crystal, symmetry, functional, result
vacancy-ordered double perovskite Cs2TeBr6, Fm-3m, r²SCAN+rVV10 and r²SCAN, Fröhlich polaron constant α of conduction electrons 2.22; polaronic binding energy of a conduction electron 36 meV; electron polaron effective mass 0.63 mₑ; effective LO phonon energy ħω_LO 16 meV
monoclinic InVO4, C2/m, r2SCAN meta-GGA, Fröhlich polaron constant α of conduction electrons 4.55; polaronic binding energy of a conduction electron 292 meV; electron polaron effective mass 12 mₑ; hole Fröhlich parameter αh 4.43; hole-polaron binding energy Eb 286 meV
RbY(TeO3)2, Pnma, r2SCAN meta-GGA, Fröhlich polaron constant α of conduction electrons 4.82; polaronic binding energy of a conduction electron 216 meV; hole Fröhlich parameter αh 5.02; hole-polaron binding energy Eb 229 meV; effective LO phonon energy ħω_LO 42 meV
yttrium aluminum oxide YAlO3, "Pnma, No. 62", r2SCAN meta-GGA, Fröhlich polaron constant α of conduction electrons 3.88; polaronic binding energy of a conduction electron 329 meV; electron polaron effective mass 5.6 mₑ; hole Fröhlich parameter αh 3.92; hole-polaron binding energy Eb 333 meV; hole polaron effective mass 6.7 mₑ
SmKP2S6, "P21, No. 4", r2SCAN meta-GGA, Fröhlich polaron constant α of conduction electrons 3.31; polaronic binding energy of a conduction electron 90 meV; electron polaron effective mass 4.8 mₑ; effective LO phonon energy ħω_LO 26 meV
copper cadmium gallium telluride CuCd2GaTe4, "I-42m, No. 121", r²SCAN+rVV10 and r²SCAN, Fröhlich polaron constant α of conduction electrons 0.171; polaronic binding energy of a conduction electron 3.5 meV; electron polaron effective mass 0.084 mₑ; hole Fröhlich parameter αh 0.410; hole-polaron binding energy Eb 8.3 meV; effective LO phonon energy ħω_LO 20 meV
bismuth cobalt aluminum oxide Bi2CoAlO6, "R3, No. 146", r²SCAN+U, Fröhlich polaron constant α of conduction electrons 2.15; polaronic binding energy of a conduction electron 120 meV; electron polaron effective mass 1.5 mₑ; hole Fröhlich parameter αh 2.87; hole-polaron binding energy Eb 162 meV; hole polaron effective mass 3.3 mₑ
sodium calcium tantalum oxide Na2Ca3Ta2O9, "R32, No. 155", r2SCAN meta-GGA, Fröhlich polaron constant α of conduction electrons 3.20; polaronic binding energy of a conduction electron 192 meV; electron polaron effective mass 1.6 mₑ; hole Fröhlich parameter αh 6.47; effective LO phonon energy ħω_LO 57 meV